First-principles data

argutite (GeO2), interstitial hydrogen, optimal growth conditions for forming the defect by r2SCAN with HSE06 band edges -> formation energy (charge +1, Fermi level at VBM) -1.41 eV, formation energy (charge 0, Fermi level at VBM) 2.31 eV
GaAl3As4 (P-43m, no. 215), silicon at the aluminum position, optimal growth conditions for forming the defect by r2SCAN with HSE06 band edges -> formation energy (charge +1, Fermi level at VBM) -0.68 eV, formation energy (charge 0, Fermi level at VBM) 1.21 eV, formation energy (charge -1, Fermi level at VBM) 3.54 eV
ZnBe2Se3 (Cc, no. 9), lithium at the beryllium position, Wyckoff position 4a at (0.0, 0.25, 0.5), chemical potentials most favourable to the defect by r2SCAN with HSE06 band edges -> formation energy (charge 0, Fermi level at VBM) 1.43 eV, formation energy (charge -1, Fermi level at VBM) 1.53 eV
MgAgSb (I-4c2), Sb vacancy, in the growth that favours it most by r2SCAN with HSE06 band edges (remark: further charges may be stable) -> formation energy (charge +1, Fermi level at VBM) 1.50 eV, formation energy (charge 0, Fermi level at VBM) 1.79 eV